Calculated properties

Within HSE06, as a correction to r²SCAN+rVV10, the (100) surface of SrYScTe4 (Pnma) (against: water) is found to have a surface IP (HSE06) of 4.46 eV and a surface electron affinity (EA) from the HSE06 hybrid functional of 3.41 eV.

The (10-10) surface of wurtzite AlN (P63mc) was studied in HSE06, as a correction to r²SCAN+rVV10, where its surface IP (HSE06) equals 6.68 eV and its depth of the HSE06 conduction band edge below the vacuum level at the most stable surface equals 0.85 eV. When AlN (P63mc) is measured, the surface ionisation energy is 9.5 eV (air-exposed epitaxial film, unchanged after sputter and anneal, synchrotron ARUPS). When AlN (wurtzite, P63mc) is measured, the surface electron affinity is 1.9 eV (298 K).

a (100)-oriented Cl4KOTa surface (No. 5) was studied in HSE06, as a correction to r²SCAN+rVV10, where its surface IP (HSE06) equals 8.88 eV and its depth of the HSE06 conduction band edge below the vacuum level at the most stable surface equals 4.62 eV.